DFT results

compound & space group & case & method & remark & result \\
\hline
triclinic Ti2Rb5F12 & #1 & - & r2SCAN+U & - & volume per atom 19.3 Å³/atom \\
trigonal Mn3Nb6O11 & #164 & neutral niobium vacancy, 40-atom simulation cell & GW (G0W0@r2SCAN) & not the ground state; doubtful & calculated largest gap near E_F 0.508 eV; calculated highest occupied to lowest unoccupied eigenvalue gap 0.508 eV \\